Simulation summary

r2SCAN predicts that IrGe on InGaP2(001) has an interface energy of 0.86 J/m².